Computed values

La4Bi2O9 (space group P1), O vacancy, site 1a at 0.17 0.6 0.58, in the growth that favours it most; r2SCAN with HSE06 band edges; formation energy with Fermi level at valence band top (charge +2) -2.84 eV; formation energy with Fermi level at valence band top (charge +1) -0.29 eV; formation energy with Fermi level at valence band top (charge -1) 4.99 eV; formation energy with Fermi level at valence band top (charge -2) 7.55 eV
Cm4NiRh3 (space group Pmm2); r2SCAN meta-GGA; mean Bader charge (Cm) 1.17 e; mean Bader charge (Ni) -0.91 e; mean Bader charge (Rh) -1.26 e